Calculations on orthorhombic Sr<sub>3</sub>Ir<sub>2</sub>Sb<sub>3</sub> (space group Cmcm, No. 63) with r2SCAN+rVV10 yield a Fermi-level DOS including spin-orbit effects of 0.55 per eV per atom. Calculations on orthorhombic Pd<sub>3</sub>Cu<sub>2</sub>Au<sub>3</sub> (space group Pmmm, No. 47) with r²SCAN yield an electric field gradient V<sub>zz</sub> at Cu of -0.35 ×10²¹ V/m², a η<sub>Q</sub>(Cu) of 0.10, a modulus of the copper nuclear quadrupole coupling e²Qq/h of 1.85 MHz and a max. NQR freq. (Cu) of 0.925 MHz. Calculations on monoclinic SrSiO<sub>3</sub>(11-1) covered by η′-Cu<sub>6</sub>Sn<sub>5</sub>(001) with r2SCAN+rVV10 (remark: this method failed a lab check: work of separation) yield a work of separation W<sub>sep</sub> of 0.771 J/m2. Calculations on conduction electrons in monoclinic SrInF<sub>5</sub> (space group C2/c, No. 15) with HSE06 + spin-orbit coupling yield a Seebeck coefficient S at T = 300 K and doping concentration 1e+18 cm⁻³ of -430 uV/K, a Seebeck coefficient S at T = 300 K and doping concentration 1e+19 cm⁻³ of -237 uV/K and a Seebeck coefficient S at T = 300 K and doping concentration 1e+20 cm⁻³ of -82 uV/K. Calculations on a Ta interstitial defect (Ta<sub>i</sub>) in cubic CdS (space group F-43m, No. 216) (in the growth that favours it most) with r2SCAN with HSE06 band edges (remark: further charges may be stable) yield a formation energy in the +3 charge state with the Fermi level at the valence band maximum of -0.02 eV, a formation energy in the +2 charge state with the Fermi level at the valence band maximum of 1.19 eV and a formation energy in the +1 charge state with the Fermi level at the valence band maximum of 3.01 eV. Calculations on orthorhombic Bi<sub>2</sub>PdO<sub>5</sub> (space group Pnma, No. 62) with r²SCAN yield a conduction-band effective mass of 0.47 m_e. With HSE, we obtain for cubic RhIr<sub>7</sub> (space group Fm-3m, No. 225) a DOS near E<sub>F</sub> (about ±0.2 eV) of 0.772 states/eV per atom, a VRH shear modulus G of 247.4 GPa, a Young's modulus (Voigt–Reuss–Hill average) of 611.4 GPa, an elastic tensor component C<sub>11</sub> of 652.4 GPa, an elastic tensor component C<sub>12</sub> of 252.2 GPa and an elastic tensor component C<sub>44</sub> of 285.0 GPa. With r²SCAN, we obtain for monoclinic Rb<sub>3</sub>Pm<sub>2</sub>SmO<sub>6</sub> (space group C2/m, No. 12) (remark: 4f levels left out) a ΔE<sub>hull</sub> of 0.0 meV per atom and a density of 5.96 g cm⁻³. With r2SCAN+rVV10, we obtain for cubic HgTe<sub>3</sub>(221) surface (space group Im-3m, No. 229) a surface formation energy of 0.39 J/m2. With rVV10, we obtain for triclinic C<sub>16</sub>H<sub>4</sub>Br<sub>4</sub>N<sub>4</sub> (space group P-1, No. 2) (+1.2% biaxial strain in the (100) plane) an average volume per atom of 13.5 Å3/atom. With r2SCAN with HSE06 band edges, we obtain for an Al dopant on a Mg site (AlMg) in antifluorite Mg<sub>2</sub>C (in the growth that favours it most) a midgap formation energy of -0.19 eV. Calculations on tetragonal Rh<sub>5</sub>Cu (space group P4/mmm, No. 123) with r2SCAN+rVV10+SOC yield an E<sub>f</sub> of 0.04 eV/atom. With HISS, we obtain for CuGaSTe (space group I212121) a calculated min. direct gap of 1.886 eV and a direction-averaged hole mass m<sub>h</sub> (harmonic mean) of 0.300 m_e. With r²SCAN, we obtain for TiCoSi (space group Pnma) an average cobalt spin moment with its induced spin polarisation included of 0.83 Bohr magnetons. With r²SCAN, we obtain for trigonal Hf<sub>2</sub>Ni<sub>4</sub>ZnGa (space group P-3m1, No. 164) (+1.6% uniaxial strain along [1-100]) an average volume per atom of 14.1 Å3/atom. Calculations on a neutral Ru interstitial in RuNiAl12 (space group Amm2) (28-atom cell, from the pure elements) with GGA-PBEsol yield a defect formation enthalpy ΔH<sub>f</sub> of -0.33 eV.